{"formula": "Zr3AuZn8 intermetallic", "sg": "No. 160", "xc": "r²SCAN", "net spin magnetisation including spin-orbit coupling [μB per formula unit]": 1.66}
{"formula": "Ti3Ni3Te2O16", "sg": "No. 8", "xc": "r2SCAN+U", "net spin magnetisation including spin-orbit coupling [μB per formula unit]": 4.00}
{"formula": "Y12Ni6Bi", "sg": "Im-3", "xc": "r²SCAN", "net spin magnetisation including spin-orbit coupling [μB per formula unit]": 1.45}
{"formula": "Ba8PdAu3", "sg": "R-3m", "xc": "r2SCAN+rVV10", "net spin magnetisation including spin-orbit coupling [μB per formula unit]": 0.30}
{"formula": "vanadium gold antimonide (V2Au3Sb4)", "sg": "No. 194", "xc": "r²SCAN", "net spin magnetisation including spin-orbit coupling [μB per formula unit]": 0.13}
{"formula": "Sc5Hf3 intermetallic", "sg": "No. 25", "xc": "r²SCAN", "net spin magnetisation including spin-orbit coupling [μB per formula unit]": 0.28}
{"formula": "strontium gold nitride (Sr6AuN)", "sg": "No. 12", "xc": "r2SCAN+rVV10", "net spin magnetisation including spin-orbit coupling [μB per formula unit]": 0.39}
{"formula": "Y5PtBi2 intermetallic", "sg": "No. 62", "xc": "r2SCAN+rVV10", "net spin magnetisation including spin-orbit coupling [μB per formula unit]": 1.17}
{"formula": "Rb3BiPu3Se8", "sg": "C2/m", "xc": "r2SCAN+rVV10", "net spin magnetisation including spin-orbit coupling [μB per formula unit]": 13.57}
{"formula": "Rh4Sr2SbAs3", "sg": "No. 115", "xc": "r²SCAN", "net spin magnetisation including spin-orbit coupling [μB per formula unit]": 0.60}
{"formula": "La5ZnPb3 intermetallic", "sg": "No. 193", "xc": "r²SCAN", "net spin magnetisation including spin-orbit coupling [μB per formula unit]": 2.44}
{"formula": "La2Sb", "sg": "I4/mmm", "xc": "r2SCAN+rVV10", "net spin magnetisation including spin-orbit coupling [μB per formula unit]": 0.45}
{"formula": "silver uranium sulfide (Ag2U3S8)", "sg": "No. 12", "xc": "r2SCAN+rVV10", "net spin magnetisation including spin-orbit coupling [μB per formula unit]": 1.85}
{"formula": "Y5Zn2Bi intermetallic", "sg": "No. 140", "xc": "r²SCAN", "net spin magnetisation including spin-orbit coupling [μB per formula unit]": 0.35}
{"formula": "Rb2GaPu3O12", "sg": "C2/m", "xc": "r²SCAN", "net spin magnetisation including spin-orbit coupling [μB per formula unit]": 2.79}
{"formula": "barium scandium uranium oxide (Ba3ScU2O9)", "sg": "No. 8", "xc": "r2SCAN+U", "net spin magnetisation including spin-orbit coupling [μB per formula unit]": 2.84}
{"formula": "Ba6Au2Al intermetallic", "sg": "No. 71", "xc": "r²SCAN", "net spin magnetisation including spin-orbit coupling [μB per formula unit]": 0.41}